HSE06 predicts that amorphous Si92Mg8 oxide (remark: a learned potential made the glass) has a calculated band gap Eg including band-tail states of 5.850 eV. HSE06 predicts that a-Si₀.₉₅Ti₀.₀₅OxNy (N/(N+O) = 0.12) (remark: a learned potential made the glass) has a calculated band gap Eg including band-tail states of 3.914 eV.